DFT results

crystal, space group, theory, unit cell volume (12 atoms) [Å³]
ordered Sn0.5Si0.5O2, Cmmm, WC, 119.4